Simulation summary

r2SCAN+rVV10 gives rhombohedral YScSe3 (space group R3, No. 146) (at 300 kelvin) an intragranular κ_lat along the a axis (grain size 100 nm) of 2.1 W/m·K, a lattice contribution to the thermal conductivity along b within one grain of size 100 nm of 2.1 W/m·K and a c-axis lattice thermal conductivity of a single 100 nm grain of 1.7 W/m·K.
GGA-PBEsol predicts that tetragonal LuSbSe (space group I4/mmm, No. 139) (lattice fixed to that of ScSbSe) (remark: doubtful: differences from other cells or methods may come from unequal k-meshes, smearings or other settings) has a lowest optical phonon frequency at Γ (imaginary shown as negative) of 52.77 1/cm.
r²SCAN predicts that trigonal Na2PtC2 (space group P-3m1, No. 164) (at 300 kelvin) has a median phonon group velocity (heat-carrying modes, minimum-κ direction) of 1.2 km s⁻¹ and a median τ of heat-carrying phonons along the direction of lowest κ of 17 ps.
r2SCAN+rVV10 with HSE06 band edges predicts that the zircon-type TaBO4 (100)/tetragonal ZnSnP2 (101) heterointerface has a ΔEv (film relative to the substrate) of -3.04 eV and a ΔEc (film relative to the substrate) of 0.533 eV.
r²SCAN predicts that tetragonal LiCu2SbS4 (space group I-4, No. 82) has a theoretical lowest direct bandgap of 0.408 eV.
r²SCAN gives Ni2RhSb (space group C2/m) a D(EF) of 0.77 per eV per atom.
r2SCAN+D3(BJ) predicts that trigonal HfZrSnTe6 (space group P312, No. 149) has a lowest optical phonon frequency at Γ (imaginary shown as negative) of 36.02 1/cm.
r²SCAN gives Y2Ag2In3 (space group C2/m) an absorptive part of the interband relative permittivity at 0.5 eV of 62, an absorptive part of the interband relative permittivity at 0.75 eV of 47, an absorptive part of the interband relative permittivity at 1 eV of 38, an absorptive part of the interband relative permittivity at 1.25 eV of 32, an absorptive part of the interband relative permittivity at 1.5 eV of 26 and an absorptive part of the interband relative permittivity at 2 eV of 19.